Simulation summary

| Formula | Space group | Functional | Remark | Result |
|---|---|---|---|---|
| trigonal Te | P3_121, trigonal | PBE+D3(BJ) | - | cell volume V 96.41 Å³; number of atoms in the cell 3 |
| InAlGaAs2Sb | P1 | HSEsol | - | unit cell volume 311.3 Å³; number of atoms in the cell 12 |
| 3R-MoSSe | - | GFN1-xTB (tight binding) | doubtful: it relaxed to a cell whose proportions differ from the given one's by over 8% | volume of the unit cell (hexagonal axes, Z = 3) 169.4 Å³; volume per atom 18.82 Å³ |
| Ag3CuLa4 | P4/mmm, tetragonal | r2SCAN meta-GGA | - | conventional cell volume 214.8 Å³; number of atoms in the cell 8 |
| Cd8SeTe7 | Pmm2, orthorhombic | Stillinger-Weber (force field) | - | unit cell volume (16 atoms) 530.3 Å³ |
| Al2RuW | I4/mmm, tetragonal | r2SCAN meta-GGA | - | volume of the conventional unit cell 116.5 Å³; number of atoms in the cell 8 |
| Ni7Pd9 | I4/mmm | DFT (PBEsol) | doubtful | cell volume (Z = 2) 412.4 Å³; volume per atom 12.89 Å³ |
| Cu4ZnCdGe2S2Se6 | Cm | HSE06 hybrid DFT | - | cell volume 700.3 Å³; number of formula units Z 2; volume per atom 21.88 Å³ |
| HfZrSi2O8 | Cm | DFT (PBEsol) | - | cell volume V 278.9 Å³; number of formula units Z 2 |
| RbHf4Ta2N9 | P-1 | r2SCAN meta-GGA | - | cell volume (16 atoms) 259.4 Å³ |
| HgCd2Se3 | Cc | HSE06 hybrid DFT | - | cell volume V 699.7 Å³; number of atoms in the cell 24 |
| TiVSi2 | Pmmm | DFT (PBEsol) | - | cell volume V (Z = 1) 53.39 Å³ |
| PdRhZr4 | P4/mmm, tetragonal | r2SCAN meta-GGA | - | volume of the unit cell 118.0 Å³; number of atoms in the cell 6 |
| LuLaMgGe2 | Cmmm, orthorhombic | DFT (PBEsol) | - | conventional cell volume 456.4 Å³; number of atoms in the cell 20; volume per atom 22.82 Å³ |
| β-brass (CuZn) | - | r2SCAN meta-GGA | - | cell volume V 24.98 Å³; number of atoms in the cell 2 |
| hexagonal diamond Sn | P63/mmc | GFN1-xTB (tight binding) | - | unit cell volume 138.1 Å³; number of atoms in the cell 4 |